Simulation summary

monoclinic CsRbTcO4 (P21/m, monoclinic) was studied in r²SCAN, where its electric field gradient Vzz at Cs equals -2.72 ×10²¹ V/m², its EFG asymmetry parameter η at the Cs site equals 0.90, its Cs quadrupolar coupling constant CQ (absolute value) equals 0.226 MHz, its highest pure quadrupole resonance frequency of cesium equals 0.044 MHz, its electric field gradient Vzz at Rb equals -4.50 ×10²¹ V/m² and its EFG asymmetry parameter η at the Rb site equals 0.26.